At the r2SCAN+rVV10 level, TlPb3Br7 (space group C2/m, #12) shows a volume of the unit cell (Z = 2) of 727.3 Å³.

At the MACE-MPA-0 (machine-learned potential) level, VCd3 (space group Pm-3m, #221) (remark: not the ground state) shows a volume of the unit cell of 79.19 Å³ and a number of formula units Z of 1.

According to PBEsol, Mg2SSe (space group I-42d) has a volume of the unit cell of 388.2 Å³ and a number of formula units Z of 4.

At the SevenNet-l3i5 (machine-learned potential) level, Ag2CuAl3 (space group P4/mmm, #123) (remark: doubtful: it relaxed to a cell whose proportions differ from the given one's by over 8%) shows a volume of the unit cell (Z = 1) of 94.49 Å³ and a volume per atom of 15.75 Å³.